According to r2SCAN+U+rVV10, Cl6CrCs4 (space group P4/mnc) has a volume of 35.0 Å³ per atom.
According to r²SCAN, GaNiY (space group Pnma) has a bulk modulus of 98 GPa.
According to r2SCAN+U, Ge2MoO6 (space group C2/c) has an elastic constant (C44) of 31.4 GPa, an elastic constant (C55) of 41.4 GPa, an elastic constant (C66) of 80.1 GPa, an elastic constant (C15) of 1.4 GPa, an elastic constant (C25) of 0.9 GPa and an elastic constant (C35) of 9.6 GPa.
At the r²SCAN level, O5SeTi6 (space group P-62m) (+2% (10-10) biaxial strain) shows an energy relative to the unstrained cell of 11.52 meV/atom and a mean in-plane stress, positive in tension of 8.268 GPa.
According to r2SCAN+U, K3Cr(OH)6 (space group R-3c) has a Neel temperature of 1.5 K, a mean field temperature of 4.5 K, a Curie Weiss temperature of -4.3 K, a magnon bandwidth of 0.79 meV, a fastest magnon speed of 0.63 km/s and a slowest magnon speed of 0.12 km/s.
At the r²SCAN level, η-NV3Zr3 shows a volume of 16.1 Å³ per atom.
At the r2SCAN+rVV10 level, C6H12N2O7Te (space group P-1) shows an energy above hull of 204 meV/atom, a cohesive energy of 4.40 eV/atom, a density of 2.33 g/cm³ and a formation energy with spin-orbit coupling of -0.597 eV/atom.
At the r2SCAN+U level, MnNbO4 (space group P2/c) shows a distance to the next valence band of its spin of 0.59 eV.
At the HISS level, Au2ClCs4H (space group P2/m) (remark: doubtful) shows a mean electron mass of 0.54 electron masses.
According to r2SCAN + spin-orbit coupling, Ag3SSe3V (space group R3m) (remark: The undoped crystal's own electrons and holes change the coefficient by 10 μV/K or more up to 10¹⁸ per cm³ at 600 K and up to 10¹⁹ at 900 K, and the second set's often at heavier doping and lower temperature too. Those values hang on the gap, and on giving electrons and holes the same relaxation time. r2SCAN usually makes a gap too narrow. HSE06 gives these bands a gap of 1.53 eV) has a undoped conductivity over relaxation time (a, 600 K) of 0.012 ×10¹⁸ per Ω m s, a undoped conductivity over relaxation time (a, 900 K) of 0.25 ×10¹⁸ per Ω m s, a undoped conductivity over relaxation time (c, 600 K) of 0.013 ×10¹⁸ per Ω m s and a undoped conductivity over relaxation time (c, 900 K) of 0.27 ×10¹⁸ per Ω m s.
At the r²SCAN level, GdGe2LiPt (space group I-4m2) shows a net moment of 1.43 μB per atom.
At the r2SCAN+rVV10 level, CsI6Li2Y (space group P1) shows an energy above hull of 53 meV/atom, a cohesive energy of 3.23 eV/atom, a density of 3.93 g/cm³ and a formation energy with spin-orbit coupling of -1.501 eV/atom.